Computed values

compound & space group & functional & resistivity at 300 K of a square wire 8 nm wide in r2SCAN, with any correction for spin-orbit coupling [μΩ cm] & Drude lifetime of the electrons at 300 K in r2SCAN, with any correction for spin-orbit coupling [fs] & phonon-limited resistivity at 77 K by Ziman's formula in r2SCAN, with any correction for spin-orbit coupling [μΩ cm] & plasma energy in r2SCAN [eV] & rise of the phonon-limited resistivity with temperature at 300 K in r2SCAN, with any correction for spin-orbit coupling [% per K] & ratio of the highest to the lowest resistivity by direction in r2SCAN, with any correction for spin-orbit coupling \\
\hline
Y2CuGaGe2 & Pmm2, no. 25 & r2SCAN meta-GGA & 47.8 & 8.3 & 7.93 & 3.75 & 0.350 & 1.77 \\